| Crystal | Symmetry | experiment | Method | Bulk modulus [GPa] |
|---|---|---|---|---|
| GdNiB4 | Cmmm, #65 | - | r2SCAN | 197 |
| Ca3AsCl3 | Pm-3m | - | PET-MAD-S 1.6 (machine-learned potential) | 39 |
| Ti2CuIn | I4/mmm, #139 | - | PBEsol | 123 |
| rock-salt LiCl | Fm-3m, #225 | bulk modulus = 29.7 GPa (ultrasonic) | PBE | 32 |